{"formula": "Ag2PtCl6", "sg": "R-3", "xc": "r2SCAN+rVV10", "formation energy from the elements [eV per atom]": -0.72, "experiment": "Ag2PtCl6 (Fm-3m): formation enthalpy = -528 kJ/mol, or -0.608 eV/atom (298 K)"}
{"formula": "Mn4Ni4GeSi3", "sg": "Pm", "xc": "r²SCAN", "minimum Ni–Si interatomic distance [Å]": 2.23, "minimum Ni–Ge interatomic distance [Å]": 2.31, "minimum Mn–Si interatomic distance [Å]": 2.49}